Simulation summary

- Zn₂La₃ (I4/mmm, no. 139): vdW-DF3-opt2 unit-cell volume 276.1 Å³, number of atoms in the cell 10, volume per atom 27.61 Å³
- Cd₂RbAsSe (I-4m2, no. 119): PBE unit-cell volume (Z = 2) 351.1 Å³, volume per atom 35.11 Å³
- In2O3 (P31c): PET-OMat-S+D3(BJ) (machine-learned potential) unit-cell volume (20 atoms) 275.0 Å³, volume per atom 13.75 Å³
- Co₇Cr (P-6m2, no. 187): MACE-MPA-0 (machine-learned potential) unit-cell volume 86.62 Å³, number of atoms in the cell 8
- VZn₄PN₆ (Cm, no. 8): HSE06 unit-cell volume (Z = 2) 264.2 Å³, volume per atom 11.01 Å³
- AlB2-type magnesium diboride: PBEsol unit-cell volume 28.45 Å³, number of formula units Z 1
- Ge₂H₁₂Ga₂N₂ (P2₁/c, no. 14): rVV10 unit-cell volume (36 atoms) 441.1 Å³, volume per atom 12.25 Å³
- Al₈Pt₂Rh₃Ir₃ (C2/m, no. 12): r2SCAN unit-cell volume (32 atoms) 435.5 Å³, volume per atom 13.61 Å³
- AlGaPd₂Sr (I-4m2, no. 119): rSCAN unit-cell volume (10 atoms) 201.9 Å³, volume per atom 20.19 Å³
- AlCu₆Co (P4/mmm, no. 123): PET-OMat-S (machine-learned potential) unit-cell volume 95.45 Å³, number of formula units Z 1
- NbSr₂O₄ (I4/mmm, no. 139): HSE06 unit-cell volume (Z = 2) 203.0 Å³
- ScRbTe₂ (P6₃/mmc, no. 194): r2SCAN unit-cell volume 274.4 Å³, number of formula units Z 2
- MnP-type platinum silicide: r2SCAN unit-cell volume 120.7 Å³, number of atoms in the cell 8, volume per atom 15.08 Å³
- Ba2CuMoO6 (I4/mmm): r2SCAN+U unit-cell volume (Z = 2) 267.8 Å³, volume per atom 13.39 Å³
- ReYSi (P4/nmm, no. 129): PET-OMat-S (machine-learned potential) unit-cell volume (Z = 2) 114.6 Å³
- InSnBi (I4mm): SCAN+rVV10 (remark: doubtful: it relaxed to a cell whose proportions differ from the given one's by over 8%) unit-cell volume (6 atoms) 168.0 Å³
- Ni2S (Cmcm): vdW-DF2 unit-cell volume 194.2 Å³, number of atoms in the cell 12
- Pb₂Hf₄C₃ (P-6m2, no. 187): r2SCAN unit-cell volume 305.8 Å³, number of atoms in the cell 18
- Zn₂NaCsP₂ (P4mm, no. 99): PET-OMat-S (machine-learned potential) unit-cell volume 150.4 Å³, number of formula units Z 1
- BiPtBa (Pnma, no. 62): r2SCAN+rVV10 unit-cell volume 332.5 Å³, number of formula units Z 4
- Tm₃SiN (Cmcm, no. 63): r2SCAN unit-cell volume (20 atoms) 389.8 Å³
- Cr₂RbF₆ (Fd-3m, no. 227): PBE unit-cell volume 1170 Å³, number of formula units Z 8
- VMgO₃ (Pnma, no. 62): r2SCAN+U unit-cell volume 190.6 Å³, number of atoms in the cell 20
- ScPd2Pb (Fm-3m): AM05 unit-cell volume (16 atoms) 285.3 Å³